Computed values

PbTe2 (I4/mcm), (100) face, film 3.4 angstroms in thickness
functional: DFT (r2SCAN)
WF: 4.87 eV

Ir4Fe (I4/m), (101) face, Fe-terminated, with Ir beneath
functional: DFT (r2SCAN)
WF: 4.42 eV

Co2SiP (P21/m), (10-1) surface, no spin
functional: DFT (r2SCAN)
WF: 5.19 eV

Ba4SrAu3 (Cc), (102) surface, ending in Au over Ba4SrAu2
functional: DFT (r2SCAN)
WF: 2.49 eV

Ru2HfSi2 (I4/mmm), (100) face, film 8.1 angstroms in thickness
functional: r2SCAN+SOC
WF: 4.79 eV

MgCoGa4 (Pmma), (101) surface, no spin
functional: r2SCAN+rVV10
WF: 4.35 eV

OsKOBr4 (C2/m), sheet, number of layers: 2
functional: DFT (LDA)
WF: 6.53 eV

Mo6WTa2, (100) film, approximately 12 Å thick, indexed in the unit cell of the ordered structure
functional: DFT-PBEsol
WF: 4.04 eV

Pd3Ag2S (P4132), (110) surface, ending in Ag2S over 2 Pd
functional: DFT (r2SCAN)
WF: 4.52 eV

NaAuIn2 (Cmcm), (041) surface
functional: r2SCAN+rVV10
WF: 3.71 eV

Ag2Ca3Ge4 (C2/m), (010) face, film 4.4 angstroms in thickness
functional: DFT (r2SCAN)
WF: 3.46 eV

Ca3ZnAl3Ge2 (P-62m), (10-10) surface, 6.0 Å film
functional: DFT-PBEsol
WF: 3.35 eV

InSc2Se4 (Cmcm), (100) face, InSc2Se4-terminated, with InSc2Se4 beneath
functional: DFT (r2SCAN)
WF: 4.65 eV

Ga2Pu (P6/mmm), (10-11) face, Ga-terminated, with Pu beneath
functional: DFT (r2SCAN)
WF: 3.56 eV

EuCuOSe (P4/nmm), (100) surface, 3.9 Å film
functional: hybrid DFT (HSE06)
WF: 4.79 eV

Ir2Al5 (P63/mmc), (0001) surface, ending in half a plane of Al over 3 Al
functional: DFT (r2SCAN)
WF: 3.82 eV